{"compound": "V6InSn", "space_group": "P4/mmm", "method": "r²SCAN", "calculated density [g/cm^3]": 7.15, "E_compound − E_competing phases [meV/atom]": 42, "energy of cohesion [eV atom⁻¹]": 4.26, "D(EF) [per eV per atom]": 0.81}
{"compound": "AgPO₂F₂", "space_group": "C2/c", "method": "r²SCAN", "2p orbital population per F atom (occupied states)": 5.5, "band center ε_2p − E_VBM of occupied F states [eV]": -6.74}
{"compound": "CdLiNaO₂", "space_group": "P3m1", "system": "+3% (11-20) biaxial strain, out-of-plane dimension fixed", "method": "r2SCAN+D4", "static k value": 10.9}
{"compound": "Ca2CuZn", "space_group": "P4/mmm", "method": "r²SCAN", "N_3d(EF) of Ca in states/(eV·Ca atom)": 0.72, "N_3d(EF) of Cu in states/(eV·Cu atom)": 0.067, "N_3d(EF) of Zn in states/(eV·Zn atom)": 0.006}
{"compound": "IrFe₂Ba₃O₉", "space_group": "P6₃mc", "method": "r2SCAN+U", "E_above_hull [meV/atom]": 0.0, "calculated density [g/cm^3]": 7.03, "DFT+SOC formation energy [eV atom⁻¹]": -2.209}
{"compound": "LiCd2AlSe4", "space_group": "I-4", "system": "at 8 GPa", "method": "PBEsol", "lowest zone-center optical phonon frequency (negative if imaginary) [1/cm]": 21.80, "average electronic part of the relative permittivity": 6.294, "directionally averaged long-wavelength refractive index": 2.509, "extraordinary minus ordinary refractive index": -0.044}
{"compound": "CsCl-type ZnEr", "method": "r²SCAN", "ε2 at 0.5 eV excluding the intraband (Drude) term": 9.5, "ε2 at 0.75 eV excluding the intraband (Drude) term": 11, "ε2 at 1 eV excluding the intraband (Drude) term": 12, "ε2 at 1.25 eV excluding the intraband (Drude) term": 19, "ε2 at 1.5 eV excluding the intraband (Drude) term": 19, "ε2 at 2 eV excluding the intraband (Drude) term": 18}
{"compound": "MnMg₂Tl₃Cl₉", "space_group": "P-3m1", "method": "r2SCAN+U+rVV10", "average QTAIM atomic volume of Tl [Å³]": 30.4, "average QTAIM atomic volume of Mg [Å³]": 5.3, "average QTAIM atomic volume of Mn [Å³]": 10.7, "average QTAIM atomic volume of Cl [Å³]": 28.1}
{"compound": "C₁₂H₁₆N₂O₄", "space_group": "P-1", "method": "r2SCAN+rVV10", "E_above_hull [meV/atom]": 249, "energy of cohesion [eV atom⁻¹]": 4.67, "calculated density [g/cm^3]": 1.45}
{"compound": "ZnBr2", "space_group": "I41/acd", "system": "Li on Zn's site", "method": "r2SCAN+rVV10 with HSE06 band edges", "remark": "further charges may be stable", "ZPL energy for electron capture by the 0 charge state [eV]": 3.69, "lattice relaxation energy for electron capture by the 0 charge state [eV]": 1.15, "avg. phonon energy (e⁻ capture at q = 0) [meV]": 21, "lower limit of the Huang-Rhys parameter for electron capture at q = 0": 55.6, "classical energy barrier to non-radiative electron capture by the defect in charge state 0 [eV]": 1.41, "photoluminescence peak energy for radiative recombination of a conduction-band electron with the defect in charge state 0 [eV]": 2.55}
{"compound": "O₅₇.₁₄Al₂₈.₅₇Mg₁₄.₂₉ glass", "system": "electrons trapped by the film itself, ⟨…⟩ over sites", "method": "HSE06", "remark": "this method missed its lab check; a learned potential made the glass", "ε_vert(-1→0) − E_VBM [eV]": 3.57, "vertical transition level (-1 → 0), depth below the conduction band minimum [eV]": 1.61, "ε_vert(-2→-1) − E_VBM [eV]": 2.86, "vertical transition level (-2 → -1), depth below the conduction band minimum [eV]": 2.32}
{"compound": "MnC2", "space_group": "P6/mmm", "system": "on the lattice of MnB2", "method": "r²SCAN", "average distance from each atom to its closest neighbor [Å]": 1.923, "⟨dNN⟩ (C site, 3-fold coordination) [Å]": 1.735}